Compound & Space group & Functional & Remark & Result \\
\hline
LiBaP & P-6m2 & r2SCAN & - & magnetic moment 0.00 μB/formula unit \\
ZnWO4 & P-43m & HSE06 & - & total spin moment 0.00 μB/formula unit \\
Cu5NiMn6O16 & C222_1 & r2SCAN+U & - & net moment 15.00 μB/formula unit \\
CuGeAs2 & I-42d & r2SCAN & - & magnetic moment per formula unit 0.00 μB \\
K2NbO3F & I4mm & r2SCAN & - & magnetic moment 0.00 μB per formula unit \\
rock-salt EuSe & - & optB86b-vdW & - & magnetic moment 6.97 μB per formula unit \\
Zn3In & P6_3/mmc & r2SCAN+rVV10 & - & total moment μ_tot 0.00 μB per formula unit \\
ScRh4Al6 & P-6m2 & r2SCAN & - & magnetic moment per formula unit 0.00 μB \\
CsWPt5Tl2 & P4/mmm & r2SCAN+rVV10 & - & magnetic moment 0.00 μB per formula unit \\
CaMnO2 & P4/mmm & LDA & not the ground state & total magnetic moment 3.31 μB/formula unit \\
Ni3Pd & P-6m2 & PBE & another spin order may be lower & total moment μ_tot 2.35 μB per formula unit \\
NaWN2 & P6_3/mmc & rev-vdW-DF2 & - & net magnetic moment 0.00 μB/formula unit \\
Co(OH)F & Pnma & r2SCAN+U+rVV10 & - & total magnetic moment 0.00 μB per formula unit \\
ScAsS & P4/nmm & r2SCAN & - & total moment μ_tot 0.00 μB per formula unit \\
RbScTe2 & R-3m & r2SCAN+rVV10 & - & total magnetic moment per formula unit 0.00 μB \\
Na4CrF7 & F-43m & PBE+U & another spin order may be lower & total moment μ_tot 3.0 μB per formula unit \\
CrMn2Ga & P4/mmm & r2SCAN & doubtful & total magnetic moment 4.17 μB/formula unit \\
BaV3O8 & P2_1/m & r2SCAN+U+rVV10 & - & total magnetic moment 0.00 μB/formula unit \\
CuHg2GaTe4 & I-42m & r2SCAN+rVV10 & - & net magnetic moment 0.00 μB per formula unit \\
ScCoH6 & C2/c & r2SCAN & - & magnetic moment 0.00 μB per formula unit \\
TiCo6Si3Ge3 & P3m1 & LDA & - & total moment μ_tot 0.00 μB per formula unit \\
Ca4O3 & P4/nmm & r2SCAN & the magnetic order is undecided & net moment 0.18 μB/formula unit \\
B2 PdZn & Pm-3m & r2SCAN & - & total spin moment 0.00 μB/formula unit \\
K3TaSe4 & I-43m & r2SCAN+rVV10 & - & total spin moment 0.00 μB/formula unit \\